Formula	Symmetry	Method	Result
ordered CdSe₀.₅Te₀.₅	No. 156	r2SCAN+rVV10+SOC	volume of the unit cell (4 atoms) 125.7 Å³; volume per atom 31.42 Å³
Li1 Nb1 O2	No. 160	DFT (r2SCAN)	volume of the unit cell (hexagonal axes) 115.6 Å³; number of atoms in the cell 12
Mg1 Mn1 O6 Te1	No. 149	r2SCAN+U	volume of the unit cell (9 atoms) 97.02 Å³
Cs3 F1 O4 S1	No. 215	DFT (PBEsol)	volume of the conventional unit cell 204.4 Å³; number of atoms in the cell 9
Ca2 F2 S1	No. 139	hybrid DFT (HSE06)	unit-cell volume (Z = 2) 166.2 Å³
fcc Pt	-	SCAN	unit cell volume 59.18 Å³; number of atoms in the cell 4
NbMoN2	P-6m2	LAK	unit cell volume (Z = 2) 86.90 Å³
Fe3 In4 Mn1	No. 123	optPBE-vdW	cell volume (8 atoms) 136.5 Å³
Au2 Si2 Sr1	No. 139	PET-OMat-S (machine-learned potential)	volume of the conventional unit cell (Z = 2) 203.1 Å³
Cd1 Mg5 S6	No. 156	hybrid DFT (HSE06)	unit cell volume (Z = 1) 277.2 Å³
P2 Pd2 Y1	No. 139	DFT (r2SCAN)	unit cell volume 164.5 Å³; number of atoms in the cell 10
In1 Na1 Se2	No. 166	PBE0	cell volume (hexagonal axes) 289.0 Å³; number of formula units Z 3
Pt17 Te31	No. 156	r2SCAN+rVV10	volume of the conventional unit cell 1170 Å³; number of formula units Z 1; volume per atom 24.37 Å³
TaNb3Se8	R3m	r2SCAN+D3(BJ)	volume of the unit cell (hexagonal axes, 36 atoms) 795.0 Å³; volume per atom 22.08 Å³
Hg3Se2Cl2	I213	DFT (PBE)	unit-cell volume (28 atoms) 821.5 Å³; volume per atom 29.34 Å³
RhPdAg4	Pmmm	DFT (PBEsol)	unit cell volume (Z = 1) 94.21 Å³; volume per atom 15.70 Å³